First-principles data

Crystal, Symmetry, Theory, "abs. cross section per particle volume (small sphere in water, 400–700 nm) [μm²/μm³]", "abs. cross section per particle volume (small sphere in water, 700–1350 nm) [μm²/μm³]"
GeIrMgRh, "F-43m, cubic", r2SCAN, 15, 5.8